DFT results

We ran HSE on Ba2PdTe (No. 166) and found that its volume of the unit cell (hexagonal axes) is 473.8 Å³ and its number of formula units Z is 3.
We ran HSE on Cs2Al2Sb2O7 (No. 164) and found that its volume of the unit cell (13 atoms) is 260.9 Å³ and its volume per atom is 20.07 Å³.
When KCu2H3P2O8F2 (No. 12) is calculated with r²SCAN, the volume of the unit cell (36 atoms) is 397.4 Å³ and the volume per atom is 11.04 Å³.
We ran r2SCAN+rVV10 on BrF (P21) and found that its volume of the unit cell (Z = 2) is 80.48 Å³ and its volume per atom is 20.12 Å³.
We ran GGA-PBE on Hf3NbO8 (No. 121) and found that its volume of the unit cell is 269.5 Å³ and its number of atoms in the cell is 24.
When BaRh2Sb (No. 166) is calculated with HSE, the volume of the unit cell (hexagonal axes, 12 atoms) is 292.5 Å³.
When C20H28Br2O4 (P21/c) is calculated with HSE06+D3, the volume of the unit cell is 1035 Å³, the number of atoms in the cell is 108 and the volume per atom is 9.585 Å³.
We ran r²SCAN on MnRu3Ga2 (Cmmm) and found that its volume of the unit cell (12 atoms) is 161.0 Å³ and its volume per atom is 13.42 Å³.
When GaAlPAs (No. 160) is calculated with GFN1-xTB (tight binding), the volume of the unit cell (hexagonal axes, 12 atoms) is 266.3 Å³.
When LiTiO2 (C2) is calculated with r²SCAN, the volume of the unit cell (Z = 6) is 210.2 Å³.
We ran HSE on ZrRuFeSi (No. 216) and found that its volume of the unit cell is 220.2 Å³ and its number of formula units Z is 4.
When BiAsTe3 (No. 8) is calculated with rVV10, the volume of the unit cell (20 atoms) is 674.8 Å³.
We ran HSE on In3O3N (No. 166) and found that its volume of the unit cell (hexagonal axes, 42 atoms) is 572.0 Å³ and its volume per atom is 13.62 Å³.
We ran r²SCAN on V5Si3 (I4/mcm) and found that its volume of the unit cell (32 atoms) is 410.6 Å³ and its volume per atom is 12.83 Å³.
We ran r²SCAN on PbThI6 (No. 163) and found that its volume of the unit cell (16 atoms) is 790.2 Å³.
We ran PBE+D3(BJ) on Al3P2As (No. 156) and found that its volume of the unit cell is 126.7 Å³ and its number of atoms in the cell is 6.
We ran r2SCAN+rVV10 on Sn2GeSSe5 (No. 156) and found that its volume of the unit cell is 221.6 Å³, its number of atoms in the cell is 9 and its volume per atom is 24.62 Å³.
When NaReSiO6 (No. 2) is calculated with r²SCAN, the volume of the unit cell (Z = 8) is 1105 Å³.
We ran r²SCAN on K4CdZnGe2 (C2/m) and found that its volume of the unit cell is 516.5 Å³ and its number of formula units Z is 2.
When MgHgSeTe (No. 156) is calculated with GGA-PBE, the volume of the unit cell is 127.7 Å³ and the number of formula units Z is 1.
We ran HSE on MgRh2CuB (P4/mmm) and found that its volume of the unit cell (5 atoms) is 64.83 Å³ and its volume per atom is 12.97 Å³.
We ran GGA-PBEsol on Y2FeRuC2 (No. 132) and found that its volume of the unit cell (Z = 2) is 184.9 Å³.
When CsRbO (P4/nmm) is calculated with r2SCAN+rVV10, the volume of the unit cell is 156.5 Å³ and the number of formula units Z is 2.
We ran GGA-PBEsol on Sc3AlSi2 (No. 71) and found that its volume of the unit cell (Z = 2) is 219.8 Å³.
When Na2Sn2O5 (No. 12) is calculated with GGA-PBEsol, the volume of the unit cell is 294.2 Å³ and the number of atoms in the cell is 18.
When MgYAl4 (No. 71) is calculated with SevenNet-l3i5 (machine-learned potential), the volume of the unit cell (Z = 2) is 237.8 Å³.
We ran SevenNet-0+D3(BJ) (machine-learned potential) on ZrTi3SO7 (Cm) and found that its volume of the unit cell (24 atoms) is 318.2 Å³.
We ran r2SCAN+D4 on Hg4O2BrF (No. 9) and found that its volume of the unit cell (32 atoms) is 643.2 Å³.
We ran r²SCAN on Ca2Au3Zn6 (No. 189) and found that its volume of the unit cell is 211.6 Å³, its number of formula units Z is 1 and its volume per atom is 19.24 Å³.
When U2Fe12P7 (No. 174) is calculated with r²SCAN, the volume of the unit cell is 254.5 Å³, the number of formula units Z is 1 and the volume per atom is 12.12 Å³.
When KRb3Sr4Bi4 (No. 107) is calculated with GGA-PBEsol, the volume of the unit cell is 1102 Å³ and the number of formula units Z is 2.
We ran r²SCAN on VMo5Sn2 (No. 115) and found that its volume of the unit cell is 130.4 Å³ and its number of atoms in the cell is 8.